DFT results

1. NaBS2 (R-3c): DFT (r2SCAN) unit-cell volume (hexagonal axes) 1474 Å³, number of formula units Z 18
2. CsRb2InBr3Cl (Pm, monoclinic): r²SCAN+rVV10 unit-cell volume 315.8 Å³, number of formula units Z 1
3. SnPbSi2O8 (C2/m): DFT (r2SCAN) unit-cell volume 247.2 Å³, number of formula units Z 2
4. BaZrO3 (I4/mcm, tetragonal): MACE-MPA-0 (machine-learned potential) unit-cell volume 308.2 Å³, number of atoms in the cell 20
5. FeCoPt4Ni6 (Immm): EAM (force field) unit-cell volume (Z = 2) 285.2 Å³, volume per atom 11.88 Å³
6. Rb3KAu2As2 (Pm): r²SCAN+rVV10 unit-cell volume 248.2 Å³, number of atoms in the cell 8
7. GdZnPO (R-3m, rhombohedral): DFT (r2SCAN) unit-cell volume (hexagonal axes) 407.5 Å³, number of formula units Z 6
8. Rb2NiCrCl6 (I4/mmm, tetragonal): r²SCAN+U+rVV10 unit-cell volume 475.4 Å³, number of atoms in the cell 20
9. PtCoSi (P63/mmc, hexagonal): optB88-vdW unit-cell volume (6 atoms) 76.66 Å³
10. Ni3RhPt2 (Cmmm, orthorhombic): DFT (r2SCAN) unit-cell volume (12 atoms) 154.7 Å³
11. RhCoAl2 (Fm-3m): PET-OMat-S (machine-learned potential) unit-cell volume 202.0 Å³, number of formula units Z 4
12. Zn3S2Se (Imm2): MACE-MPA-0 (machine-learned potential) unit-cell volume (Z = 2) 256.0 Å³, volume per atom 21.33 Å³
13. Mg2Zn3S4Se (I-4m2, tetragonal): PBE0 unit-cell volume 432.2 Å³, number of formula units Z 2
14. SiO2 (P6222, hexagonal): DFT-PBEsol unit-cell volume 124.2 Å³, number of atoms in the cell 9, volume per atom 13.80 Å³
15. Fe3Al (Fm-3m): DFT (r2SCAN) unit-cell volume 193.9 Å³, number of atoms in the cell 16
16. Bi4Sb2Te9 (C2/m): PBE+D3(BJ) unit-cell volume (Z = 2) 988.3 Å³
17. Pt2GaSb (Pmn21, orthorhombic): DFT-PBEsol unit-cell volume (8 atoms) 141.4 Å³, volume per atom 17.68 Å³
18. Sr3Fe3SbSi2O14 (P321): r²SCAN+U unit-cell volume (23 atoms) 310.3 Å³
19. ZrRhCuZn (F222, orthorhombic): DFT-PBEsol unit-cell volume 237.7 Å³, number of formula units Z 4, volume per atom 14.86 Å³
20. AgZn2AlSe4 (I-42m, tetragonal): DFT-PBEsol unit-cell volume 371.2 Å³, number of formula units Z 2, volume per atom 23.20 Å³
21. AuInSTe (I212121): PBEsol+D3(BJ) (remark: doubtful: it relaxed to a cell whose proportions differ from the given one's by over 8%) unit-cell volume 428.9 Å³, number of formula units Z 4
22. C15 ZrV2 (Fd-3m): DFT-PBEsol unit-cell volume (Z = 8) 381.8 Å³
23. TaOI3 (C2/m, monoclinic): rVV10 unit-cell volume 627.4 Å³, number of formula units Z 4, volume per atom 31.37 Å³
24. GeSi2N4 (R3m, rhombohedral): PET-OMat-S (machine-learned potential) unit-cell volume (hexagonal axes) 378.0 Å³, number of formula units Z 6, volume per atom 9.000 Å³
25. ZnRh2O4 (Fd-3m): DFT-PBE unit-cell volume 639.8 Å³, number of atoms in the cell 56
26. Co2OS (P3m1, trigonal): DFT-PBEsol unit-cell volume (4 atoms) 48.25 Å³
27. W2RuPt (P4/mmm, tetragonal): PET-OMAD-S (machine-learned potential) unit-cell volume 59.10 Å³, number of formula units Z 1, volume per atom 14.77 Å³
28. LiAgZnBr4 (I-4, tetragonal): DFT (r2SCAN) unit-cell volume 398.8 Å³, number of atoms in the cell 14
29. Sc6As2PS3 (C2/m): hybrid DFT (HSE06) unit-cell volume (24 atoms) 448.3 Å³
30. WMoO6 (Cmm2, orthorhombic): PET-OMAD-S (machine-learned potential) unit-cell volume (32 atoms) 446.9 Å³, volume per atom 13.97 Å³
31. Y2ScMg2Ga (P4/mmm, tetragonal): DFT (r2SCAN) unit-cell volume (Z = 1) 146.6 Å³, volume per atom 24.43 Å³
32. Zr2RuHg (P4/mmm, tetragonal): DFT-PBEsol unit-cell volume (Z = 1) 75.71 Å³